Computed values

| Compound | Symmetry | Case | Functional | Mean atomic volume [Å³/atom] |
|---|---|---|---|---|
| NaBa2AgBr6 | R3 | at 2 GPa | GGA-PBEsol | 28.9 |
| Li2Mg3GeSi | R3m | - | r²SCAN | 18.4 |